Simulation summary

| Compound | Symmetry | Theory | Total magnetic moment [μB/formula unit] |
|---|---|---|---|
| GeP2 | Pnma | r2SCAN | 0.00 |